TcCuF6 [R-3, rhombohedral], ε_biax = -1.5% in the (0001) plane by r²SCAN → unit cell dimension a 4.844 Å, unit cell dimension c 14.08 Å, ρ_calc 4.794 g/cc, mean nearest-neighbour (NN) spacing 1.929 Å, shortest F–neighbor distance in the first coordination shell 1.913 Å, maximum first-shell F–neighbour separation r_max 2.039 Å
Sc2TeSe [R3m], I substituting for Te, 7.69% I by r²SCAN → unit cell dimension a 3.898 Å, unit cell dimension c 20.72 Å, average distance from the dopant site to its 6 nearest neighbors 3.054 Å, relative change in mean atomic volume 0.185 %
SnPt4Te10 [C2/m, monoclinic], at 3 gigapascals by r2SCAN+D3(BJ) → unit cell dimension a 22.20 Å, lattice constant b 4.039 Å, unit cell dimension c 8.756 Å, ρ_calc 9.708 g/cc, mean nearest-neighbour (NN) spacing 2.703 Å
K2SiAsP [Ima2, orthorhombic], uniaxial strain ε = -0.8% along [001] by HSE → unit cell dimension a 6.236 Å, lattice constant b 13.19 Å, unit cell dimension c 6.922 Å, ρ_calc 2.474 g/cc, mean nearest-neighbour (NN) spacing 2.726 Å, shortest As–neighbor distance in the first coordination shell 2.372 Å
magnetite (ferrosoferric oxide) [Fd-3m, cubic], O-site Br (Br_{O}), 1-in-16 replacement by r²SCAN → unit cell dimension a 8.574 Å, average distance from the dopant site to its 4 nearest neighbors 2.538 Å, relative change in mean atomic volume 4.452 %
Bi2Sn3As6 [R3m, rhombohedral] by r²SCAN → unit cell dimension a 4.131 Å, unit cell dimension c 56.83 Å, ρ_calc 7.258 g/cc, mean nearest-neighbour (NN) spacing 2.793 Å
Cs6BiSbTe6 [R3m, rhombohedral] by r²SCAN → unit cell dimension a 12.32 Å, unit cell dimension c 15.72 Å, ρ_calc 4.567 g/cc, mean nearest-neighbour (NN) spacing 3.257 Å
YSc2InN4 [P2/m] by GGA-PBEsol → unit cell dimension a 5.623 Å, lattice constant b 3.275 Å, unit cell dimension c 5.692 Å, ρ_calc 5.890 g/cc, mean nearest-neighbour (NN) spacing 2.274 Å, β angle of the conventional unit cell 109.9 degrees
Ga2AsSb [P21, monoclinic] by GGA-PBEsol → unit cell dimension a 4.020 Å, lattice constant b 7.460 Å, unit cell dimension c 5.779 Å
HfTi2Al4 [I4/mmm, tetragonal] by r²SCAN → unit cell dimension a 6.657 Å, unit cell dimension c 5.351 Å, ρ_calc 5.352 g/cc, mean nearest-neighbour (NN) spacing 2.661 Å
Mn2FeAl [P4mm, tetragonal], Mn-site Cr (Cr_{Mn}) (next to 4 Al and 8 Mn), 1-in-16 replacement by r²SCAN (remark: doubtful) → unit cell dimension a 2.695 Å, unit cell dimension c 7.164 Å, average distance from the dopant site to its 12 nearest neighbors 2.655 Å, relative change in mean atomic volume 0.826 %
TaW2MoN4 [P-6m2, hexagonal] by r²SCAN → unit cell dimension a 2.859 Å, unit cell dimension c 11.55 Å